## C₁₀H₁₀Cl₂N₂S₂Zn in C2/c
r²SCAN+rVV10 shifted to the HSE06 gap results
n∞: 1.89
high-frequency relative permittivity: 3.57
refractive index at 589 nm: 1.97
Δn (long-wavelength limit): 0.418
589 nm birefringence: 0.516
constringence: 12

## Rb₃TlPa₂Se₆ in C2/m
r²SCAN+rVV10 results
E_above_hull: 22 meV atom⁻¹
cohesive energy: 4.37 eV per atom
calculated density: 5.86 g/cc
E_form (SOC): -1.461 eV per atom

## FeCoSi in P6₃/mmc
DFT (r2SCAN) results
saturation magnetic polarisation Js: 1.14 T
spin polarization of the density of states at the Fermi level: -46 %

## Hf₂CP in P6₃/mmc
DFT (r2SCAN) results
dω_max/dP: 3.5 cm-1/GPa
Grüneisen parameter of the highest-frequency mode: 1.26
smallest Gruneisen parameter of phonon modes at 50 cm-1 and above: 1.14
K: 191 GPa

## Hf3Zr3IrSb2 in P-62m, 121Sb Mössbauer spectrum
DFT (r2SCAN) results
Sb IS vs. InSb: 2.24 mm/s
nuclear quadrupole coupling constant of antimony: 0.48 mm/s
principal component of the electric field gradient at the antimony site: -1.10 ×10²¹ V/m²
Sb quadrupolar asymmetry parameter ηQ: 0.00

## Zn₄SeS₃ in P4̄3m, Se vacancy
r²SCAN with HSE06 band edges results
photoluminescence linewidth at room temperature for recombination of a valence-band hole with the defect in charge state +1: 0.56 eV

## NaHf₂VF₁₁ in C2/m
r²SCAN+U results
elastic shear modulus: 29.1 GPa
Young's modulus: 77.0 GPa
Poisson ratio (ν): 0.32
calculated density: 4.94 g/cc
bulk modulus B: 68.5 GPa
universal anisotropic index: 6.6

## anti-bixbyite Mg₃P₂, at 300 K
DFT (r2SCAN) results
isotopically pure κph: 7.1 W/(m·K)
volumetric specific heat at constant volume: 1.69 MJ/(m³ K)
heat-capacity-weighted anharmonic linewidth (% of frequency): 1.0
size of cubic forces relative to harmonic forces in per cent for classical thermal motion: 19